First-principles data

Be1 Sb2 Sn1 (space group I-42d), electrons as charge carriers by HSE06 + spin-orbit coupling → (PF/τ)_max (300 K, abs(S) ≥ 100 μV/K) 5.1 ×10¹⁰ W/(m K² s), (PF/τ)_max (600 K, abs(S) ≥ 100 μV/K) 17 ×10¹⁰ W/(m K² s), (PF/τ)_max (900 K, abs(S) ≥ 100 μV/K) 52 ×10¹⁰ W/(m K² s)
K3 Np1 Sc3 Te8 (space group R-3m) by r2SCAN+rVV10 shifted to the HSE06 gap → calculated absorption threshold measured from the band-gap energy 0.59 eV, direct absorption edge (α = 10 μm⁻¹) 1.86 eV, α_dir(589 nm) 12 per μm, ideal PCE at 0.5 μm absorber thickness (direct transitions only) 17.7 %
Bi1 La2 Rh5 Zn2 (space group P4/mbm) by r2SCAN → average Bader charge of La 1.49 e, average Bader charge of Rh -0.67 e, average Bader charge of Zn 0.14 e, average Bader charge of Bi 0.12 e
Cu4 Ge1 Sb3 Sr2 (space group P-4m2) by r2SCAN → CIELAB lightness L* 67, CIE a* 2, color parameter b* -6, CIELAB chroma 7